Compound; Space group; Case; Method; Remark; Result
CuI, doped with 10^20.7 cm⁻³ Li and 10^19.5 cm⁻³ Ag, grown at 150 °C with anion share 0.85; -; -; VASP (PBEsol with hybrid band edges); -; "log10 of the holes per cm³ 18.61; acceptor level 0.150 eV; log10 of the compensating charge per cm³ 15.56; log10 of the solubility per cm³ 21.03; supersaturation -0.0280 eV"
K2Zr5S8; P-3m1; -; a learned potential, on a structure that the potential relaxed and DFT didn't; -; "volume by a learned potential, on a structure that it relaxed and DFT didn't 20.74 Å³ per atom; formation energy by a learned potential, on a structure that it relaxed and DFT didn't -1.732 eV per atom; energy above rivals by a learned potential, on a structure that it relaxed and DFT didn't 86 meV per atom"
aluminum-doped 4H-SiC with a doping concentration of 10^20.2 cm⁻³, annealed at 1200 °C after growth at 2200 °C, an anion share of 1 and a hydrogen pressure of 10^−1 bar; -; -; our DFT code (r2SCAN); "hydrogen from H2 or its compound with the anion, whichever gives it the lower chemical potential; in holes, at the solubility limit"; log10 of the doping limit per cm³ 20.65
Br; Immm, no. 71; -; r2SCAN+D3; -; net magnetic moment 0.0 μB/atom
CaHBr; P4/nmm; sheet, 3 layers; r2SCAN+D3(BJ); -; theoretical band gap 4.6 eV
ordered PbS0.8Se0.2; C2/m, no. 12; neutral lead monovacancy (VPb) (next to 4 S and 2 Se), 30-atom supercell; hybrid DFT (HSE06); -; "theoretical widest gap near the Fermi level 1.154 eV; theoretical gap between filled and empty levels 0.000 eV"
RbAg3S2; C2/m, no. 12; -; r2SCAN+rVV10; -; net magnetic moment 0.0 μB/atom
cubic pyrochlore Pb2Ta2O7; -; -; hybrid DFT (HSE06); -; "theoretical least direct gap 2.69 eV; theoretical band gap with spin-orbit coupling 2.58 eV; density 9.60 g/cm³; energy above competing phases 79 meV/atom"